DFT results

MgCu2GeTeSe3 in Cm; PBEsol0; computed smallest direct gap: 1.621 eV
Mg3 Pb3 Se5 Te1 in P3m1; PBEsol0; computed smallest direct gap: 2.490 eV